Computed values

Compound	Space group	Theory	Remark	Result
Pt$_{2}$MnAl	I4/mmm, #139	r2SCAN, for the best-conducting or the mean polarisation	above a zero of ε1 at 3.72 eV that is too damped to count	lowest plasmon energy (best-conducting or mean polarization) 17.55 eV
ZrNiGa	P$\bar{6}$2m, #189	r2SCAN	-	compression modulus 154 GPa
double perovskite LiLa$_{2}$OsO$_{6}$	-	r2SCAN shifted to the HSE06 gap	-	static refractive index n(0) 2.23; clamped-ion dielectric permittivity ε(∞) 4.99; index of refraction at 589 nm 2.35; zero-frequency electronic birefringence Δn(0) 0.055; birefringence at 589 nm 0.102; direct-transition absorption onset at α = 1 × 10⁴ cm⁻¹ 2.69 eV
KMnBr$_{3}$	Pnma, #62	r2SCAN+U+rVV10 and PBEsol+U	-	frequency ω of the strongest infrared-active mode 128 1/cm; infrared intensity I$_{IR}$ of the strongest IR-active phonon 187 km/mol; infrared intensity sum 564 km/mol; ω$_{LO}$,max 229 1/cm